formula  space group  system  functional  remark  result
Sc5CuAl4  P4/mmm  -  r2SCAN meta-GGA  -  interband imaginary permittivity ε″ at 3 eV 12; interband imaginary permittivity ε″ at 5 eV 8.3
BaCo(PO4)F  P2_12_12_1  -  r2SCAN+U  -  largest magnetic moment from the spin density integrated over an atomic sphere 2.58 Bohr magnetons; energy difference E_non-AM − EAM between the most stable non-altermagnetic and altermagnetic orders -3.5 meV per magnetic atom
In4AlAsSb4  R3m  under biaxial strain of -1.5% in the (0001) plane  vdW-DF  -  calculated E_gap 0.00 eV
LaHg3Al  I4mm  -1% biaxial strain in the (001) plane  DFT (PBEsol)  -  lowest ω_opt(Γ) (< 0 if imaginary) 38.25 cm^-1
TiRu(110)/GdTaO4(010) contact  -  -  r2SCAN+rVV10 with HSE06 band edges  this method failed a lab check: a barrier's change between two metals on one substrate; 4f levels left out  electron barrier height 0.92 eV; hole barrier height 4.68 eV
SrMgRh4  F-43m  -  r2SCAN meta-GGA  -  interband imaginary permittivity ε″ at 0.5 eV 65; interband imaginary permittivity ε″ at 0.75 eV 52; interband imaginary permittivity ε″ at 1 eV 59; interband imaginary permittivity ε″ at 1.25 eV 68; interband imaginary permittivity ε″ at 1.5 eV 38; interband imaginary permittivity ε″ at 2 eV 14
BaTaSbO6  P-31c  holes  HSE06 + SOC  -  highest power factor normalised by the relaxation time at 300 K 9.1 ×10¹⁰ W/(m K² s); highest power factor normalised by the relaxation time at 600 K 14 ×10¹⁰ W/(m K² s); highest power factor normalised by the relaxation time at 900 K 16 ×10¹⁰ W/(m K² s)
ordered GaP0.8Sb0.2  R3m  -  rMS-RPBEl  doubtful: it includes the strain energy of another functional's geometry  ΔHf -0.29 eV/atom
SrPdO3  R-3c  -  HSE06 hybrid DFT  -  calculated E_gap 1.11 eV
UGeO4  I4_1/a  -  r2SCAN+U  -  crystal density 8.47 g/cc; energy above the convex hull of competing phases 2 meV atom⁻¹
Nb3Se  Pm-3n  -  r2SCAN meta-GGA  -  V/N 17.0 Å3/atom
AgCu2Al4  R-3m  under 6 GPa pressure  r2SCAN meta-GGA  -  D(E) averaged from about 0.2 eV below to about 0.2 eV above EF 0.257 states/eV per atom
Sr3Pa2ZrN6  C2/m  -  r2SCAN meta-GGA  -  L* (CIELAB colour) 51; colour parameter a* -3; CIE b* -5; CIELAB chroma C* 6
NiSi2(111)/LaNbO4(110) contact  -  -  r2SCAN+rVV10 with HSE06 band edges  this method failed a lab check: a barrier's change between two metals on one substrate  electron barrier height 2.30 eV; hole barrier height 2.96 eV
(0001)-oriented SmCuSn surface  P6_3mc  top layer half a plane of Sm, then Cu  r2SCAN meta-GGA  -  work function φ 2.01 eV
delafossite LaCuO2  R-3m  -  r2SCAN meta-GGA  -  percent change in lattice parameter a per 1% change in volume 0.39; percentage change in lattice constant c for a volume change of 1% 0.23
NiIrPt4Al8  P2/m  -  DFT (PBEsol)  -  D(E) averaged from about 0.4 eV below to about 0.4 eV above EF 0.254 states/eV per atom; Voigt–Reuss–Hill shear modulus 78.50 GPa; E_VRH 204.6 GPa; polycrystalline Poisson's ratio ν (Hill average) 0.303; vL (polycrystal) 5.289 km/s; polycrystalline transverse sound velocity 2.811 km/s
Ba4Sm4Zn3PtO15  P6_3mc  -  r2SCAN meta-GGA  -  ΔHf -2.73 eV/atom
C22H2F10O2Se3  P-1  -  r2SCAN+D3(BJ)  -  direction-averaged hole mass mh (harmonic mean) 7.100 m_e
K2CaP4O12  I-4  -  r2SCAN meta-GGA  -  V/N 14.1 Å3/atom
Fe2C  Pnnm  neutral Fe vacancy, Fe-rich  r2SCAN meta-GGA  -  unrelaxed defect formation energy 1.84 eV; change in total magnetic moment -2.2 Bohr magnetons
Co3SnGe2  P6/mmm  -  PBEsol + SOC  -  electrical resistivity along the a axis at 300 K 54 uOhm cm; c-axis resistivity at 300 K 3.4 uOhm cm
CuCd(SeO3)2  P2_1/c  -  r2SCAN+U  -  magnetization 0.082 T
BeMnF6  Cc  -  r2SCAN meta-GGA  -  V/N 11.1 Å3/atom